Simulation summary

At the PBEsol level, CaPtGaAl₂ (I4mm, No. 107) shows a C33 of 148.2 GPa, a C44 of 40.30 GPa, an orientationally averaged unscreened plasma frequency of 5.747 eV, an intraband plasma frequency ωp (E ∥ ab) of 5.656 eV, a bare c-axis plasma frequency ωp,c of 5.924 eV and a ρ × λ (directional average) of 11.90 10⁻¹⁶ Ω m².
At the PBEsol level, RuMo₅Al₂ (P4̄m2, No. 115) shows a C33 of 475.9 GPa, a C44 of 102.6 GPa, a Poisson's ratio from the Hill-averaged bulk and shear moduli of 0.281, an aggregate compressional wave velocity VP of 6.757 km/s, a S-wave velocity of the polycrystalline material of 3.732 km/s and a θD^el of 505.6 K.
At the HSE12 level, Ta₃V₈Au (P3m1, No. 156) shows a C33 of 338.9 GPa, a C44 of 63.83 GPa and a Poisson's ratio from the Hill-averaged bulk and shear moduli of 0.356.
At the PBEsol level, Ir₂PbGa₂ (P6₃/mmc, No. 194) shows a C33 of 208.5 GPa, a C44 of 67.04 GPa, a Poisson's ratio from the Hill-averaged bulk and shear moduli of 0.381, an aggregate compressional wave velocity VP of 3.702 km/s, a S-wave velocity of the polycrystalline material of 1.625 km/s and a θD^el of 206.9 K.
According to r2SCAN, ZrAgGa (P-62m) has a C33 of 166.4 GPa, a C44 of 65.84 GPa, a Poisson's ratio from the Hill-averaged bulk and shear moduli of 0.319, an aggregate compressional wave velocity VP of 4.831 km/s, a S-wave velocity of the polycrystalline material of 2.492 km/s and a θD^el of 314.1 K.
At the LAK level, Ca₂N (R3̄m, No. 166) shows a C33 of 58.7 GPa, a C44 of 3.1 GPa and a C66 of 40.2 GPa.
According to PBEsol, ordered Cd₀.₅Zn₀.₅O (I4₁/amd, No. 141) has a C33 of 261.5 GPa, a C44 of 56.66 GPa, a Poisson's ratio from the Hill-averaged bulk and shear moduli of 0.348, an aggregate compressional wave velocity VP of 5.537 km/s, a S-wave velocity of the polycrystalline material of 2.672 km/s and a θD^el of 396.4 K.
At the PBEsol level, LaAgGa₂Al (I4̄m2, No. 119) shows a C33 of 153.9 GPa, a C44 of 64.77 GPa, a Poisson's ratio from the Hill-averaged bulk and shear moduli of 0.240, an aggregate compressional wave velocity VP of 4.816 km/s, a S-wave velocity of the polycrystalline material of 2.816 km/s and a θD^el of 343.2 K.
According to PBEsol, KGaO2 (P63/mmc) has a C33 of 237.6 GPa, a C44 of 49.81 GPa, a Poisson's ratio from the Hill-averaged bulk and shear moduli of 0.282, an aggregate compressional wave velocity VP of 6.419 km/s, a S-wave velocity of the polycrystalline material of 3.538 km/s and a θD^el of 511.5 K.
Measurements on Al2O3 (R-3c) find a C33 of 503.3 GPa (sapphire, single crystal), a C44 of 147.2 GPa (sapphire, single crystal) and a C66 of 170.5 GPa (corundum, single crystal). According to r²SCAN+rVV10, α-Al₂O₃ (R3̄c, No. 167) has a C33 of 508 GPa, a C44 of 153 GPa and a C66 of 170 GPa.
According to HSE06, Sc₂Ag₂Cu₂CdIn (P4̄m2, No. 115) has a C33 of 102.1 GPa, a C44 of 60.97 GPa, a Poisson's ratio from the Hill-averaged bulk and shear moduli of 0.348 and an aggregate compressional wave velocity VP of 4.165 km/s.
At the PBEsol level, BaAg4As2 (R-3m) shows a C33 of 98.27 GPa, a C44 of 20.08 GPa, a Poisson's ratio from the Hill-averaged bulk and shear moduli of 0.368, an aggregate compressional wave velocity VP of 3.468 km/s, a S-wave velocity of the polycrystalline material of 1.583 km/s and a θD^el of 192.0 K.
At the PBEsol level, ordered Mg₀.₇₅Zn₀.₂₅Ge₂ (R3̄m, No. 166) shows a C33 of 83.87 GPa, a C44 of 18.84 GPa, a Poisson's ratio from the Hill-averaged bulk and shear moduli of 0.304, an aggregate compressional wave velocity VP of 4.293 km/s, a S-wave velocity of the polycrystalline material of 2.277 km/s and a θD^el of 277.5 K.
According to r2SCAN, W₂RuCo₂Si₄ (P3m1, No. 156) has a C33 of 377.4 GPa, a C44 of 84.12 GPa, a Poisson's ratio from the Hill-averaged bulk and shear moduli of 0.310, an aggregate compressional wave velocity VP of 6.174 km/s, a S-wave velocity of the polycrystalline material of 3.239 km/s and a θD^el of 443.3 K.
According to PBEsol, CaMgSn (P4/nmm, No. 129) has a C33 of 78.17 GPa, a C44 of 26.20 GPa, a Poisson's ratio from the Hill-averaged bulk and shear moduli of 0.237, an aggregate compressional wave velocity VP of 4.558 km/s, a S-wave velocity of the polycrystalline material of 2.675 km/s and a θD^el of 294.9 K.
At the r2SCAN level, GaBP2 (P-4m2) (on the lattice of GaBAs2) shows a C33 of 161.1 GPa, a C44 of 77.53 GPa, a Poisson's ratio from the Hill-averaged bulk and shear moduli of 0.086, an aggregate compressional wave velocity VP of 6.920 km/s, a S-wave velocity of the polycrystalline material of 4.659 km/s and a θD^el of 578.1 K.